Computed values

compound	space group	method	remark	margin for making oxygen at pH 7 by HSE06 [eV]	limiting margin for splitting neutral water by HSE06 at the most stable face [eV]
RuGe (100)	P213	band alignment (HSE06, as a correction to r²SCAN+rVV10)	about 0.4 eV more on a face of like energy	-0.69	-0.69